{"compound": "Cd5HgS4Te2", "space_group": "P1", "system": "neutral Hg-on-Te antisite (next to 3 Cd and 1 Hg), 24-atom cell, from the pure elements", "method": "HSE06", "formation enthalpy [eV]": 2.16}
{"compound": "MgCd3SeTe3", "space_group": "R3m", "system": "neutral Te monovacancy (V_Te) (site 3 of 3), 32-atom supercell, referenced to the pure elements", "method": "HSE06", "remark": "doubtful: it includes the strain energy of another functional's geometry", "formation enthalpy [eV]": 3.03}
{"compound": "Ta3AlN", "space_group": "Cmcm", "system": "neutral N monovacancy (V_N), in the nitrogen-rich limit", "method": "r2SCAN", "formation enthalpy [eV]": 2.64}